Calculated properties

[r2SCAN] Dy2FeGa8 in P4/mmm (remark: metallic, and in good metals electrons carry most of the heat): B/G = 1.54, longitudinal acoustic velocity = 4.34 km/s, S-wave velocity VS = 2.56 km/s, average sound velocity = 2.84 km/s, Debye characteristic temperature = 323 K, minimum lattice thermal conductivity = 0.77 W/mK
[r2SCAN] Y5NiZn4 in P4/mmm: density of states at the Fermi level = 0.80 per eV per atom
[r²SCAN+rVV10] C19H17NS in P-1: me* (DOS) = 3.1 m₀, conduction band effective density of states Nc at 300 K = 1.4e+20 per cm³, energy separation to the next conduction band = 0.02 eV, mh* = 21 m₀, valence-band density-of-states effective mass = 10 m₀, valence-band effective DOS at 300 K = 8.5e+20 per cm³
[r2SCAN] (01-12)-oriented Sr3IrO6 surface in R-3, Sr-terminated, with 2 O, Sr and 2 O beneath, from the bulk band edges: surface ionization energy = 3.8 eV
[r2SCAN] Fe3Pd4 in C2/m: bulk modulus K = 175 GPa
[r2SCAN] Cs2Cu(SO4)2·6H2O Tutton's salt: energy above hull (E_hull) = 0.0 meV atom⁻¹, atomization energy per atom = 3.87 eV per atom, crystal density = 2.88 g/cm³
[HSE06] GaTeCl in Pnnm, antisite Te on the Ga sublattice (Te_Ga): transition level ε(+/0) measured from the VBM = 1.28 eV, transition level ε(+/0) measured down from the CBM = 1.75 eV, transition level ε(0/-) measured from the VBM = 1.80 eV
[r2SCAN] ZnSnO3 in R-3c: modulus of elasticity in shear = 88.5 GPa, tensile modulus = 230 GPa, transverse contraction ratio = 0.30, crystal density = 6.76 g/cm³, K = 185 GPa, universal elastic anisotropy (AU) = 0.17
[r2SCAN] HfTi4Ru in C2/m (remark: metallic, and in good metals electrons carry most of the heat): B/G = 1.93, longitudinal acoustic velocity = 5.54 km/s, S-wave velocity VS = 3.06 km/s, average sound velocity = 3.41 km/s, Debye characteristic temperature = 395 K, minimum lattice thermal conductivity = 0.98 W/mK
[HSE06] Sr2CaIn2Bi4 in C2/m: theoretical bandgap energy = 0.0 eV
[r²SCAN+rVV10] TaAsPCl13 in Cmc21: energy above hull (E_hull) = 6 meV atom⁻¹, atomization energy per atom = 3.19 eV per atom, crystal density = 2.80 g/cm³, formation enthalpy with spin-orbit coupling = -1.189 eV per atom
[r2SCAN] Ba2Zn6Ge3 in P-62m: density of states at the Fermi level = 0.23 per eV per atom